{"formula": "Sb₂Se₃", "sg": "R3̄c, #167", "xc": "DD-r2SCANH+SOC", "theoretical VBM–CBM gap [eV]": 0.63, "experimental value": "Sb2Se3 (orthorhombic, Pnma): band gap = 1.2 eV (0 K, approximate)"}